With r²SCAN, we obtain for SrPdPtSn2 (I-4m2) a volume of 24 Å³ per atom.
With r²SCAN, we obtain for TiNbSnB (No. 187) a volume of 16 Å³ per atom.
With PET-OMat-S (machine-learned potential), we obtain for Mg₃Rh₃In (No. 166) a volume of 18 Å³ per atom.
With r²SCAN+U, we obtain for Cs₄Pu₃O₁₀ (No. 2) a volume of 19 Å³ per atom.
With r²SCAN, we obtain for Hf₄WZn₃ (No. 123) a volume of 18 Å³ per atom.
With PBEsol, we obtain for Fe2NiZnN (P4/mmm) a volume of 10 Å³ per atom.
Calculations on Ac₂MnPuS₆ (No. 148) with r²SCAN yield a volume of 25 Å³ per atom.
With LDA, we obtain for gamma-molybdenum monocarbide (+3% (101̄0) biaxial strain) a volume of 10 Å³ per atom.
With r²SCAN, we obtain for ordered Sr₁.₅Ca₁.₅Pd₂ (No. 38) a volume of 28 Å³ per atom.
With r²SCAN+rVV10, we obtain for ordered TlIn₀.₅Ga₀.₅Cl₃ (No. 148) a volume of 28 Å³ per atom.
With r²SCAN, we obtain for TiMnSn (No. 194) a volume of 18 Å³ per atom.
With r²SCAN, we obtain for Fe₃Ni₂Pd₂ (No. 65) a volume of 13 Å³ per atom.